Calculations on the point defect V_Mn (q = 0) in wolframite-type manganese molybdate (Mn-rich regime) with r2SCAN+U yield a formation energy E_f of 5.2 eV. With r²SCAN, we obtain for the point defect V_N (q = 0) in Ti4GeN2 (Cmcm, No. 63) (N-rich regime) a formation energy E_f of 4.1 eV. Calculations on the point defect V_Ti (q = 0) in epsilon-dititanium nitride (P42/mnm, No. 136) (Ti-rich regime) with r²SCAN yield a formation energy E_f of 3.8 eV. With SOGGA11, we obtain for a neutral Ga-on-As antisite (site 3 of 6) in In6GaPAs6 (P1) (42-atom cell, from the pure elements) (remark: doubtful: it includes the strain energy of another functional's geometry) a formation energy E_f of 1.8 eV. With r²SCAN, we obtain for the point defect V_S (q = 0) in silver chromium sulfide (AgCr2S4) (Fd-3m, No. 227) (S-rich regime) a formation energy E_f of 1.4 eV. With r²SCAN, we obtain for a neutral Na vacancy in CsNaHgTe2 (C2/m) (30-atom cell, from the pure elements) a formation energy E_f of 2.8 eV. Calculations on a neutral N vacancy in Ti7TaN8 (Fm-3m) (site 24e at 0.25 0 0, N-rich) with r²SCAN yield a formation energy E_f of 2.8 eV. Calculations on the point defect V_F (q = 0) in BaCuTeF (P4/nmm, No. 129) (F-rich regime) with r²SCAN yield a formation energy E_f of 6.5 eV. Calculations on the point defect B_i (q = 0) in Sr-Au-In compound SrAu3In3 (Pmmn, No. 59) (28-atom simulation cell, with respect to the elemental phases) with GGA-PBEsol (remark: doubtful) yield a formation energy E_f of 2.0 eV. With PET-MAD-S 1.6 (machine-learned potential), we obtain for the point defect Ar_i (q = 0) in rhombohedral polonium (32-atom simulation cell, with respect to the elemental phases) a formation energy E_f of 3.0 eV. Calculations on the point defect N_i (q = 0) in Ag-Al compound Ag2Al5 (I4/mmm, No. 139) (35-atom host supercell, Ag-rich regime) with GGA-PBEsol yield a formation energy E_f of -1.1 eV. Calculations on the point defect V_O (q = 0) in barium copper oxide (BaCu2O4) (I41/a, No. 88) (28-atom simulation cell, with respect to the elemental phases) with PBEsol+D3 (remark: doubtful: it includes the strain energy of another functional's geometry) yield a formation energy E_f of 1.7 eV. Calculations on a neutral Te-on-Cd antisite in CdZn3S2Te2 (Pm) (32-atom cell, from the pure elements) with PET-OMAD-S (machine-learned potential) yield a formation energy E_f of 2.3 eV. With rMS-RPBEl, we obtain for a neutral Al vacancy in Zr3PdNiCuAl3 (P-6) (27-atom cell, from the pure elements) (remark: doubtful: it includes the strain energy of another functional's geometry) a formation energy E_f of 3.1 eV. With r²SCAN, we obtain for the point defect V_O (q = 0) in GaSiO3 (P-31m, No. 162) (O-rich regime) a formation energy E_f of 6.0 eV. With r²SCAN, we obtain for the point defect V_Hf (q = 0) in dihafnium nitride (Hf2N) (P-3m1, No. 164) (Hf-rich regime) a formation energy E_f of 4.0 eV. Calculations on a neutral Se vacancy in α-GeSe (Pnma) (Se-rich) with r2SCAN+rVV10 yield a formation energy E_f of 2.5 eV. With MACE-MPA-0 (machine-learned potential), we obtain for the point defect H_i (q = 0) in ordered CdS0.25Se0.25Te0.5 (P-4m2, No. 115) (32-atom simulation cell, with respect to the elemental phases) a formation energy E_f of 0.7 eV. With r²SCAN, we obtain for the point defect V_La (q = 0) (site 1 of 2) in strontium lanthanum hafnium oxide (SrLa2HfO6) (R3, No. 146) (40-atom simulation cell, with respect to the elemental phases) a formation energy E_f of 12.4 eV. With r²SCAN, we obtain for the point defect V_Ni (q = 0) in Ca-Ni compound CaNi3 (P63/mmc, No. 194) (Ni-rich regime) a formation energy E_f of 0.9 eV. With HSE06, we obtain for the point defect Xe_i (q = 0) in calcium iridium gold germanide (Ca2Ir3AuGe4) (P-4m2, No. 115) (30-atom simulation cell, with respect to the elemental phases) (remark: doubtful: it includes the strain energy of another functional's geometry) a formation energy E_f of 7.0 eV. Calculations on the point defect V_O (q = 0) in CaMn(CO3)2 (R-3, No. 148) (O-rich regime) with r2SCAN+U yield a formation energy E_f of 5.0 eV. With r²SCAN, we obtain for the point defect V_O (q = 0) in silver bismuth cadmium oxide (Ag3BiCd2O6) (C2/m, No. 12) (Wyckoff position 8j (0.09, 0.35, 0.33), O-rich limit) a formation energy E_f of 1.8 eV. With r²SCAN, we obtain for the point defect C_i (q = 0) in ordered ScSe0.5S0.5 (R3m, No. 160) (52-atom simulation cell, with respect to the elemental phases) a formation energy E_f of 2.8 eV. Calculations on the point defect Se_Sb (q = 0) (site 2 of 4) in Bi2Sb4Se4Te5 (P1, No. 1) (30-atom simulation cell, with respect to the elemental phases) with LDA (remark: doubtful: it includes the strain energy of another functional's geometry) yield a formation energy E_f of 1.3 eV. Calculations on the point defect V_Ge (q = 0) in europium zinc germanide (EuZnGe) (P63/mmc, No. 194) (Ge-rich regime) with r²SCAN yield a formation energy E_f of 2.6 eV. Calculations on a neutral O vacancy in KMnCO3F (P-6c2) (42-atom cell, from the pure elements) with r²SCAN (remark: not the ground state) yield a formation energy E_f of 4.5 eV. With HSE06, we obtain for the point defect V_P (q = 0) (site 1 of 4) in indium gallium phosphide (InGa5P6) (R3, No. 146) (24-atom simulation cell, with respect to the elemental phases) (remark: doubtful: it includes the strain energy of another functional's geometry) a formation energy E_f of 3.3 eV.